{"compound": "Al4 Co2 Sc3", "space_group": "P-6", "system": "substitutional Sn on the Al site (Sn_Al) (8-fold site), 1 in 12", "method": "GGA-PBEsol", "N(E) within ~0.4 eV of EF [states/eV per atom]": 0.562, "M_tot per cell [Bohr magnetons]": 0.000, "maximum spin magnetic moment on a single atom [Bohr magnetons]": 0.000}
{"compound": "In2 N1 Ni6", "space_group": "Fm-3m", "system": "neutral In vacancy (V_In), 36-atom cell", "method": "GGA-PBEsol", "remark": "doubtful: the average over energy may be far from the value at the Fermi level itself, and can even change the other way", "N(E) within ~0.4 eV of EF [states/eV per atom]": 0.640}
{"compound": "Ag2 Mg3 Rh1", "space_group": "P4/mmm", "system": "substitutional In on the Mg site (In_Mg) (13-fold site), 1 in 12", "method": "DFT-LDA", "N(E) within ~0.4 eV of EF [states/eV per atom]": 0.295}
{"compound": "Ba1 Na1 O6 Ta2", "space_group": "C2/m", "system": "substitutional N on the O site (N_O) (site 2 of 2), 1 in 18", "method": "HSE", "N(E) within ~0.4 eV of EF [states/eV per atom]": 0.135}
{"compound": "magnetite (Fe3O4)", "space_group": "Fd-3m", "system": "+1% uniaxial strain along [110]", "method": "r²SCAN", "N(E) within ~0.4 eV of EF [states/eV per atom]": 0.417, "spin polarization ratio near the Fermi energy [%]": -69.06, "maximum spin magnetic moment on a single atom [Bohr magnetons]": 3.826, "energy difference ΔE with respect to the unstrained lattice [meV per atom]": -1.969, "tension-positive uniaxial stress [GPa]": 0.259, "experimental value": "unstrained Fe3O4 (Fd-3m): ordered moment 3.7 μB (powder, for Fe, 298 K, B (octahedral) site, room temperature uncertain)"}
{"compound": "Mo3ReSe4Te4", "space_group": "Pm", "system": "-0.5% uniaxial strain along [010]", "method": "r²SCAN+rVV10", "N(E) within ~0.4 eV of EF [states/eV per atom]": 0.257, "energy difference ΔE with respect to the unstrained lattice [meV per atom]": 0.179, "tension-positive uniaxial stress [GPa]": -0.619}
{"compound": "Ni2InBi", "space_group": "P-6m2", "system": "Sb substituting for Bi (site 1 of 2), 1 in 9", "method": "DFT-LDA", "N(E) within ~0.4 eV of EF [states/eV per atom]": 0.648}
{"compound": "W2VSnSe8", "space_group": "P3m1", "method": "rev-vdW-DF2", "N(E) within ~0.4 eV of EF [states/eV per atom]": 0.543, "spin polarization ratio near the Fermi energy [%]": 17.97, "maximum spin magnetic moment on a single atom [Bohr magnetons]": 1.028}